DFT results

monoclinic Nb<sub>2</sub>O<sub>15</sub>P<sub>4</sub> (P2<sub>1</sub>), electron self-trapping; r2SCAN meta-GGA; polaron binding energy 0.84 eV; level position below the CBM 1.87 eV; structural distortion energy ΔE<sub>dist</sub> 1.03 eV
C4H8Li2O8 (P-1), self-trapped electron; r2SCAN+rVV10; polaron binding energy 1.24 eV; level position below the CBM 3.44 eV; structural distortion energy ΔE<sub>dist</sub> 2.20 eV
monoclinic lithium peroxide (Li<sub>2</sub>O<sub>2</sub>) (C2/m), hole self-trapping; r2SCAN meta-GGA; polaron binding energy 0.99 eV; energy level above the valence band maximum 2.42 eV; structural distortion energy ΔE<sub>dist</sub> 1.43 eV; hopping activation energy E<sub>a</sub> 0.39 eV
CuAu-I AlAs<sub>2</sub>In, hole self-trapping; r2SCAN+rVV10 (remark: no self-trapped carrier was found); polaron binding energy 0.00 eV
monoclinic CdCu<sub>2</sub>SSe<sub>3</sub>Sn (Cm), hole self-trapping; r2SCAN meta-GGA (remark: no self-trapped carrier was found); polaron binding energy 0.00 eV
CdIn2GeAs4 (I-42m), self-trapped electron; r2SCAN+rVV10 (remark: no self-trapped carrier was found); polaron binding energy 0.00 eV
Ca4TiN4 (P-1), self-trapped hole; r2SCAN meta-GGA; polaron binding energy 0.06 eV; energy level above the valence band maximum 0.49 eV; structural distortion energy ΔE<sub>dist</sub> 0.43 eV
orthorhombic phosphorus pentoxide (P<sub>2</sub>O<sub>5</sub>) (Fdd2), hole self-trapping; r2SCAN meta-GGA; polaron binding energy 1.31 eV; energy level above the valence band maximum 3.01 eV; structural distortion energy ΔE<sub>dist</sub> 1.70 eV; hopping activation energy E<sub>a</sub> 0.14 eV
CuInZrSe3 (Cmcm), self-trapped electron; r2SCAN meta-GGA (remark: no self-trapped carrier was found); polaron binding energy 0.00 eV
Ba3Bi2(PO4)4 (C2/c), self-trapped electron; r2SCAN meta-GGA; polaron binding energy 1.32 eV; level position below the CBM 2.93 eV; structural distortion energy ΔE<sub>dist</sub> 1.61 eV; hopping activation energy E<sub>a</sub> 0.13 eV
pre-perovskite lead titanate, hole self-trapping; r2SCAN meta-GGA; polaron binding energy 0.44 eV; energy level above the valence band maximum 1.37 eV; structural distortion energy ΔE<sub>dist</sub> 0.93 eV; hopping activation energy E<sub>a</sub> 0.16 eV
tetragonal copper niobium vanadium telluride Cu<sub>6</sub>NbVTe<sub>8</sub> (P-42m), electron self-trapping; r2SCAN+rVV10 (remark: no self-trapped carrier was found); polaron binding energy 0.00 eV